Simulation summary

wurtzite AlSb (P63mc, No. 186) was studied in PET-OMat-S (machine-learned potential), where its volume of the unit cell equals 120.9 Å³ and its number of formula units Z equals 2.
Within r2SCAN-L, ordered Hf0.5Zr0.5O2 (Pmn21, No. 31) is found to have a volume of the unit cell (12 atoms) of 119.9 Å³.
orthorhombic La4Au3Ge (Pmm2, No. 25) was studied in r²SCAN, where its conventional cell volume equals 222.6 Å³ and its number of formula units Z equals 1.
Within mBEEF, tetragonal Ba2CaRuSe6 (I4/m, No. 87) is found to have a conventional cell volume (Z = 2) of 560.3 Å³.
Within r²SCAN, monoclinic BiScTe3 (P21/m, No. 11) is found to have a unit cell volume of 696.4 Å³ and a number of formula units Z of 4.
Within HSE, tetragonal Mg5CdPt4Au2 (I4/mmm, No. 139) is found to have a unit cell volume of 395.4 Å³, a number of formula units Z of 2 and a volume per atom of 16.48 Å³.
orthorhombic HgV2O6 (Pbcn, No. 60) was studied in r²SCAN, where its conventional cell volume (Z = 4) equals 410.0 Å³.
Within r²SCAN, Ti3Mo2C3N2 (P63/mmc) is found to have a unit cell volume of 197.8 Å³ and a number of atoms in the cell of 20.
Within r²SCAN, hexagonal Sc2CBi (P63/mmc, No. 194) is found to have a unit cell volume (8 atoms) of 150.5 Å³.
Within MACE-MPA-0 (machine-learned potential), orthorhombic-I ZrO2 (Pbca, No. 61) is found to have a unit cell volume (24 atoms) of 281.9 Å³.
Within PET-OMat-S (machine-learned potential), monoclinic CrMoP8 (C2, No. 5) is found to have a unit-cell volume of 313.0 Å³ and a number of atoms in the cell of 20.
full-Heusler NbNi2Sn was studied in rMS-RPBEl, where its cell volume V (16 atoms) equals 232.6 Å³.
monoclinic TiMo2Zr6N3 (C2/m, No. 12) was studied in GGA-PBEsol, where its unit cell volume (Z = 2) equals 391.5 Å³.
tetragonal Ca(BH4)2 (P-4n2, No. 118) was studied in HSE, where its volume of the unit cell (Z = 2) equals 251.7 Å³.
Within rev-vdW-DF2, cubic FeAl (Pm-3m, No. 221) is found to have a volume of the unit cell of 23.36 Å³, a number of formula units Z of 1 and a volume per atom of 11.68 Å³.
Within GFN1-xTB (tight binding), Sn2GeSi (C2/m) is found to have a unit cell volume of 442.5 Å³, a number of formula units Z of 4 and a volume per atom of 27.65 Å³.
tetragonal Cs2Pb2Cl3Br3 (P-4m2, No. 115) was studied in PET-OMAD-S (machine-learned potential), where its cell volume equals 380.5 Å³ and its number of formula units Z equals 1.
Within r²SCAN, chalcopyrite ZnSiN2 is found to have a cell volume (Z = 4) of 163.9 Å³ and a volume per atom of 10.24 Å³.
chalcopyrite CuInSe2 (I-42d, No. 122) was studied in r²SCAN, where its unit-cell volume (16 atoms) equals 393.0 Å³ and its volume per atom equals 24.56 Å³.
tetragonal Cs2Rb2Cl3Br (P4mm, No. 99) was studied in PBE+D4, where its volume of the unit cell equals 282.0 Å³, its number of formula units Z equals 1 and its volume per atom equals 35.25 Å³.
HfSiCSn (P3m1) was studied in GGA-PBE, where its unit-cell volume equals 152.7 Å³ and its number of formula units Z equals 2.
FeB-type YPt was studied in GGA-PBEsol, where its volume of the unit cell (8 atoms) equals 170.8 Å³.
TaRu2RhAl2 (P4mm) was studied in HSE, where its volume of the conventional unit cell (Z = 1) equals 84.95 Å³ and its volume per atom equals 14.16 Å³.
Within rev-vdW-DF2, monoclinic FeNbSe4 (P2/m, No. 10) is found to have a volume of the unit cell (6 atoms) of 121.9 Å³ and a volume per atom of 20.31 Å³.
hexagonal SnC (P63mc, No. 186) was studied in DFT-LDA, where its conventional cell volume equals 126.6 Å³ and its number of atoms in the cell equals 8.
rhombohedral LaYTeS (R3m, No. 160) was studied in r2SCAN+rVV10, where its unit cell volume (hexagonal axes) equals 324.2 Å³ and its number of formula units Z equals 3.
monoclinic CsKTi2O12I2 (C2, No. 5) was studied in GGA-PBEsol, where its unit-cell volume (36 atoms) equals 594.1 Å³ and its volume per atom equals 16.50 Å³.
hexagonal In3TaS2 (P-6m2, No. 187) was studied in r2SCAN+rVV10, where its volume of the unit cell (Z = 1) equals 133.0 Å³.
Within r2SCAN+D3(BJ)-ATM, monoclinic Cd2Bi2O4BrCl (Pm, No. 6) is found to have a volume of the conventional unit cell of 193.5 Å³, a number of atoms in the cell of 10 and a volume per atom of 19.35 Å³.
orthorhombic BaAu2AlGe (F222, No. 22) was studied in PET-OMat-S (machine-learned potential), where its cell volume V equals 474.0 Å³ and its number of atoms in the cell equals 20.
Within SevenNet-l3i5 (machine-learned potential), orthorhombic MgGe2S2Se (Immm, No. 71) is found to have a cell volume V of 246.8 Å³ and a number of atoms in the cell of 12.
rhombohedral SrAg4Br8 (R-3m, No. 166) was studied in r2SCAN+rVV10, where its conventional cell volume (hexagonal axes, Z = 3) equals 1163 Å³.